Simulation summary

Q: What does full matrix elements in PBEsol, on HSE06's bands give for magnesium tin nitride (I$\bar{4}$2d, no. 122)?
A: The mobility of electrons from a full-matrix-element calculation is 1300 cm²/Vs.

Q: What does full matrix elements in PBEsol, on HSE06's bands give for BeZnSi2As4 (I-4)?
A: The mobility of electrons from a full-matrix-element calculation is 440 cm²/Vs.

Task: estimate the full matrix elements in PBEsol, on HSE06's bands result for zinc blende aluminum nitride.
Answer: mobility of electrons from a full-matrix-element calculation 590 cm²/Vs and mobility of holes computed using the full matrix elements 26 cm²/Vs